At the LDA level, SnMnNa2Te4 in P-4, #81 shows a unit cell volume (8 atoms) of 260.5 Å³. At the r2SCAN level, NbGaCaO5 in C2/c, #15 shows a unit cell volume (32 atoms) of 414.4 Å³. According to r2SCAN, SmThN2 in R-3m has a unit cell volume (hexagonal axes) of 201.0 Å³ and a number of atoms in the cell of 12. According to r2SCAN+rVV10, Mn2Cl2BrI in R3m, #160 has a unit cell volume (hexagonal axes) of 472.2 Å³, a number of formula units Z of 3 and a volume per atom of 26.23 Å³. At the PET-MAD-S 1.6 (machine-learned potential) level, Ti4VAl in Amm2 shows a unit cell volume of 195.1 Å³, a number of formula units Z of 2 and a volume per atom of 16.25 Å³. At the r2SCAN level, ZnCuNb in P21/m, #11 shows a unit cell volume of 86.88 Å³ and a number of atoms in the cell of 6. At the PBEsol level, In2Ga3AsSb4 in Cm, #8 shows a unit cell volume of 592.0 Å³ and a number of formula units Z of 2. According to SCAN, fcc Ni has a unit cell volume of 41.82 Å³ and a number of atoms in the cell of 4. According to r2SCAN, Al3Ga2AsSb4 in Cm, #8 has a unit cell volume of 558.6 Å³ and a number of formula units Z of 2. At the BEEF-vdW level, PtCa2H4 in I4/mmm, #139 shows a unit cell volume (14 atoms) of 178.9 Å³ and a volume per atom of 12.78 Å³. According to r2SCAN+rVV10, Ba2NF in R-3m, #166 has a unit cell volume (hexagonal axes) of 269.9 Å³ and a number of atoms in the cell of 12. According to PET-OMAD-S (machine-learned potential), ScAl3BN5 in R3m has a unit cell volume (hexagonal axes) of 308.5 Å³, a number of atoms in the cell of 30 and a volume per atom of 10.28 Å³. According to r2SCAN, PuAlPbO6 in P-31c, #163 has a unit cell volume (18 atoms) of 253.8 Å³ and a volume per atom of 14.10 Å³. At the SevenNet-l3i5 (machine-learned potential) level, Fe2TiLaGe2 in P-3m1, #164 shows a unit cell volume (6 atoms) of 104.1 Å³ and a volume per atom of 17.36 Å³. According to MACE-MPA-0 (machine-learned potential), AgIn2AsS2 in I-4m2 has a unit cell volume of 323.3 Å³, a number of formula units Z of 2 and a volume per atom of 26.94 Å³. At the r2SCAN level, SnCa2Se2S2 in Pbam, #55 shows a unit cell volume (14 atoms) of 343.6 Å³ and a volume per atom of 24.54 Å³.